First-principles data

When Ge2Te3 [C2/m] is calculated with rev-vdW-DF2, the unit cell volume is 686.0 Å³, the number of atoms in the cell is 20 and the volume per atom is 34.30 Å³.
When Ta₂Nb₂VC₅ [R3m] is calculated with r2SCAN meta-GGA, the unit cell volume (hexagonal axes) is 323.4 Å³ and the number of formula units Z is 3.
When NdMgZn₂ [Fm3̄m] is calculated with DFT (PBE), the unit cell volume is 340.3 Å³ and the number of formula units Z is 4.
When Lu₂BiTe [R3̄m] is calculated with MS-PBEl, the unit cell volume (hexagonal axes) is 336.5 Å³, the number of formula units Z is 3 and the volume per atom is 28.04 Å³.
We ran rev-vdW-DF2 on Ge₃Pb₂C₃ [P6̄m2] and found that its unit cell volume is 180.3 Å³, its number of atoms in the cell is 8 and its volume per atom is 22.53 Å³.
When Pd₂Cd₅Cu [Cmmm] is calculated with r2SCAN+SOC, the unit cell volume (16 atoms) is 279.4 Å³.
When Lu₂CCl₂ [R3̄m] is calculated with r2SCAN+D3(BJ), the unit cell volume (hexagonal axes) is 300.9 Å³, the number of atoms in the cell is 15 and the volume per atom is 20.06 Å³.
We ran DFT (PBEsol) on Al₇N₅As₂ [R3m] and found that its unit cell volume (hexagonal axes) is 550.8 Å³ and its number of formula units Z is 3.
We ran PET-OMat-S+D3(BJ) (machine-learned potential) on Cd₄TeSe₃ [P4̄3m] and found that its unit cell volume is 241.2 Å³ and its number of formula units Z is 1.
We ran DFT (PBEsol) on Mg₄Sc₅Ni [P4/mmm] and found that its unit cell volume is 212.8 Å³ and its number of atoms in the cell is 10.
We ran r2SCAN meta-GGA on ZrIrSn [P6̄2c] and found that its unit cell volume (18 atoms) is 345.8 Å³.
When Mg₃Hg₂S₄Se [I4̄m2] is calculated with HSE06 hybrid DFT, the unit cell volume is 491.5 Å³ and the number of atoms in the cell is 20.
When AgCuAl2 [Fm-3m] is calculated with DFT-LDA, the unit cell volume is 225.8 Å³, the number of atoms in the cell is 16 and the volume per atom is 14.11 Å³.
When K3Au3As2 [R-3m] is calculated with r2SCAN+rVV10, the unit cell volume (hexagonal axes) is 642.0 Å³ and the number of atoms in the cell is 24.
We ran r2SCAN meta-GGA on Pb2H3Cl [P-3m1] and found that its unit cell volume (6 atoms) is 101.7 Å³.
We ran r2SCAN meta-GGA on BaAs [P-62m] and found that its unit cell volume (12 atoms) is 436.1 Å³.
When magnesium scandium selenide spinel is calculated with r2SCAN+rVV10, the unit cell volume (Z = 8) is 1380 Å³.
When SrLa3V4O16 [P-4m2] is calculated with r2SCAN meta-GGA, the unit cell volume is 368.4 Å³ and the number of formula units Z is 1.
We ran r2SCAN+SOC on Li₂Tl₂SiS₆ [Cc] and found that its unit cell volume (Z = 4) is 1003 Å³.
We ran RPBE on GaAlAs2 [P3m1] and found that its unit cell volume is 196.8 Å³, its number of formula units Z is 2 and its volume per atom is 24.60 Å³.
When Cs₂ZrSe₃ [Cmcm] is calculated with DFT (PBEsol), the unit cell volume is 868.8 Å³ and the number of formula units Z is 4.
We ran r2SCAN+SOC on NaSrCaInBr₆ [R3] and found that its unit cell volume (hexagonal axes, 30 atoms) is 1050 Å³.
We ran DFT (PBEsol) on Ba₂SrS₃ [P3̄m1] and found that its unit cell volume (Z = 1) is 179.8 Å³.
When Ga₃AlN₃As [P3m1] is calculated with optB86b-vdW, the unit cell volume (Z = 1) is 111.1 Å³ and the volume per atom is 13.89 Å³.
When CdHg₂Zn₃Se₃Te₃ [P31m] is calculated with revPBE, the unit cell volume is 377.1 Å³, the number of atoms in the cell is 12 and the volume per atom is 31.43 Å³.
We ran r2SCAN meta-GGA on Fe₂Al₅ [P4/mmm] and found that its unit cell volume (7 atoms) is 100.6 Å³.
We ran DFT (PBE) on La₃RuAl₂O₉ [P4/mmm] and found that its unit cell volume is 174.4 Å³ and its number of formula units Z is 1.
When Ti2Ni7 [C2/m] is calculated with r2SCAN meta-GGA, the unit cell volume (18 atoms) is 204.5 Å³.
We ran r2SCAN+D3(BJ) on Pt₃S₃TeSe₂ [Cm] and found that its unit cell volume (18 atoms) is 375.3 Å³ and its volume per atom is 20.85 Å³.
We ran DFT (PBEsol) on CrTiCN [Cm] and found that its unit cell volume (Z = 2) is 71.74 Å³.
We ran SevenNet-l3i5 (machine-learned potential) on BaEu4Li [P4/mmm] and found that its unit cell volume is 267.6 Å³ and its number of atoms in the cell is 6.
We ran rev-vdW-DF2 on LaCu₄Al₈ [I4/mmm] and found that its unit cell volume is 414.8 Å³ and its number of atoms in the cell is 26.